Rh2CuZn6 (C2/m) by r2SCAN → reflectance at 450 nm 49 %, reflectance at 550 nm 57 %, reflectance at 633 nm 59 %, reflectance at 650 nm 59 %